r²SCAN predicts that Mg2SrZn3 [Cmcm] has an energy above the convex hull of 32 meV per atom, an E_coh per atom of 1.76 eV/atom, a DOS at EF of 0.41 per eV per atom, a bare Sommerfeld coefficient of 5.76 mJ/(mol K²) and a density of 4.10 g/cc. r²SCAN gives Sr2RhAuC [P4/mmm] an energy above the convex hull of 96 meV per atom, an E_coh per atom of 4.40 eV/atom, a DOS at EF of 0.31 per eV per atom, a bare Sommerfeld coefficient of 3.65 mJ/(mol K²), a density of 7.02 g/cc and a spin-orbit-corrected formation energy per atom of -0.374 eV/atom. r²SCAN gives Pt6Sc5Sn [Immm] an energy above the convex hull of 45 meV per atom, an E_coh per atom of 5.99 eV/atom, a DOS at EF of 0.47 per eV per atom, a bare Sommerfeld coefficient of 13.4 mJ/(mol K²), a density of 11.78 g/cc and a spin-orbit-corrected formation energy per atom of -1.161 eV/atom. r²SCAN gives MgMoRh6 [P4/mmm] an energy above the convex hull of 24 meV per atom, an E_coh per atom of 5.26 eV/atom, a DOS at EF of 1.03 per eV per atom, a bare Sommerfeld coefficient of 19.52 mJ/(mol K²) and a density of 10.83 g/cc. r²SCAN predicts that ordered Zr0.5Ti0.5Cr2 [P-3m1] has an energy above the convex hull of 153 meV per atom, an E_coh per atom of 3.90 eV/atom, a DOS at EF of 0.63 per eV per atom, a bare Sommerfeld coefficient of 4.44 mJ/(mol K²) and a density of 6.65 g/cc. r²SCAN predicts that Hf2NiSi [P2_1/m] has an energy above the convex hull of 52 meV per atom, an E_coh per atom of 6.22 eV/atom, a DOS at EF of 0.62 per eV per atom, a bare Sommerfeld coefficient of 5.88 mJ/(mol K²), a density of 10.95 g/cc and a spin-orbit-corrected formation energy per atom of -0.714 eV/atom. r²SCAN predicts that Au2La3Pd [Cmmm] has an energy above the convex hull of 77 meV per atom, an E_coh per atom of 4.59 eV/atom, a DOS at EF of 0.81 per eV per atom, a bare Sommerfeld coefficient of 11.46 mJ/(mol K²), a density of 9.70 g/cc and a spin-orbit-corrected formation energy per atom of -0.816 eV/atom. r²SCAN gives Ir2MoRh [Ama2] an energy above the convex hull of 0.0 meV per atom, an E_coh per atom of 6.67 eV/atom, a DOS at EF of 0.63 per eV per atom, a bare Sommerfeld coefficient of 5.92 mJ/(mol K²), a density of 16.99 g/cc and a spin-orbit-corrected formation energy per atom of -0.335 eV/atom. r²SCAN gives In3Ga5 [P4/mmm] an energy above the convex hull of 107 meV per atom, an E_coh per atom of 2.57 eV/atom, a DOS at EF of 0.42 per eV per atom, a bare Sommerfeld coefficient of 8.00 mJ/(mol K²) and a density of 6.82 g/cc. r²SCAN gives MnNi6Sn [P-6m2] an energy above the convex hull of 58 meV per atom, an E_coh per atom of 4.41 eV/atom, a DOS at EF of 0.84 per eV per atom, a bare Sommerfeld coefficient of 15.84 mJ/(mol K²), a density of 9.10 g/cc and a spin-orbit-corrected formation energy per atom of -0.110 eV/atom. r²SCAN predicts that GaPt5 [C2/m] has an energy above the convex hull of 52 meV per atom, an E_coh per atom of 5.47 eV/atom, a DOS at EF of 0.89 per eV per atom, a bare Sommerfeld coefficient of 12.60 mJ/(mol K²), a density of 19.16 g/cc and a spin-orbit-corrected formation energy per atom of -0.247 eV/atom. r²SCAN predicts that Ge4Ir3RhY2 [P-4m2] has an energy above the convex hull of 11 meV per atom, an E_coh per atom of 5.92 eV/atom, a DOS at EF of 0.47 per eV per atom, a bare Sommerfeld coefficient of 11.0 mJ/(mol K²), a density of 10.77 g/cc and a spin-orbit-corrected formation energy per atom of -0.856 eV/atom. r²SCAN predicts that CrPtRh2 [P4/mmm] has an energy above the convex hull of 1 meV per atom, an E_coh per atom of 5.25 eV/atom, a DOS at EF of 1.00 per eV per atom, a bare Sommerfeld coefficient of 9.48 mJ/(mol K²), a density of 13.44 g/cc and a spin-orbit-corrected formation energy per atom of -0.237 eV/atom. r²SCAN predicts that Y5GeSe4 [Immm] has an energy above the convex hull of 19 meV per atom, an E_coh per atom of 5.35 eV/atom, a DOS at EF of 0.38 per eV per atom, a bare Sommerfeld coefficient of 8.9 mJ/(mol K²) and a density of 5.69 g/cc. r²SCAN gives AlBe4Pd [F-43m] an energy above the convex hull of 0.0 meV per atom, an E_coh per atom of 4.19 eV/atom, a DOS at EF of 0.17 per eV per atom, a bare Sommerfeld coefficient of 2.46 mJ/(mol K²) and a density of 4.75 g/cc. r²SCAN predicts that ordered Sr0.5Ca0.5AuAs [P-3m1] has an energy above the convex hull of 0.0 meV per atom, an E_coh per atom of 3.77 eV/atom, a DOS at EF of 0.03 per eV per atom, a bare Sommerfeld coefficient of 0.24 mJ/(mol K²), a density of 7.90 g/cc and a spin-orbit-corrected formation energy per atom of -1.035 eV/atom. r2SCAN+rVV10 gives BaFHgSb [P4/nmm] an energy above the convex hull of 7 meV per atom, an E_coh per atom of 3.58 eV/atom, a DOS at EF of 0.14 per eV per atom, a bare Sommerfeld coefficient of 1.32 mJ/(mol K²), a density of 7.87 g/cc and a spin-orbit-corrected formation energy per atom of -1.933 eV/atom. r2SCAN+rVV10 gives Ra6S5 [C2/m] an energy above the convex hull of 47 meV per atom, an E_coh per atom of 4.34 eV/atom, a DOS at EF of 0.34 per eV per atom, a bare Sommerfeld coefficient of 8.8 mJ/(mol K²), a density of 5.84 g/cc and a spin-orbit-corrected formation energy per atom of -2.034 eV/atom. r²SCAN predicts that Fe3Ga2La [P6/mmm] has an energy above the convex hull of 258 meV per atom, an E_coh per atom of 4.09 eV/atom, a DOS at EF of 0.70 per eV per atom, a bare Sommerfeld coefficient of 9.90 mJ/(mol K²) and a density of 7.48 g/cc. r²SCAN predicts that Ca2Ag3AuGa4 [P-4m2] has an energy above the convex hull of 85 meV per atom, an E_coh per atom of 3.11 eV/atom, a DOS at EF of 0.40 per eV per atom, a bare Sommerfeld coefficient of 9.5 mJ/(mol K²), a density of 7.14 g/cc and a spin-orbit-corrected formation energy per atom of -0.361 eV/atom. r²SCAN gives PdAg6Au2 [C2/m] an energy above the convex hull of 45 meV per atom, an E_coh per atom of 3.17 eV/atom, a DOS at EF of 0.26 per eV per atom, a bare Sommerfeld coefficient of 5.49 mJ/(mol K²), a density of 12.34 g/cc and a spin-orbit-corrected formation energy per atom of -0.035 eV/atom. r2SCAN+rVV10 gives Bi3Pd2Sr3 [Cmcm] an energy above the convex hull of 7 meV per atom, an E_coh per atom of 3.67 eV/atom, a DOS at EF of 0.32 per eV per atom, a bare Sommerfeld coefficient of 6.08 mJ/(mol K²), a density of 8.03 g/cc and a spin-orbit-corrected formation energy per atom of -0.856 eV/atom. r²SCAN predicts that CuPdZnZr [F-43m] has an energy above the convex hull of 65 meV per atom, an E_coh per atom of 4.21 eV/atom, a DOS at EF of 0.70 per eV per atom, a bare Sommerfeld coefficient of 6.56 mJ/(mol K²) and a density of 8.69 g/cc. r²SCAN gives Li3Pt2Si [I4_1/amd] an energy above the convex hull of 1 meV per atom, an E_coh per atom of 4.20 eV/atom, a DOS at EF of 0.25 per eV per atom, a bare Sommerfeld coefficient of 3.60 mJ/(mol K²), a density of 9.35 g/cc and a spin-orbit-corrected formation energy per atom of -0.720 eV/atom.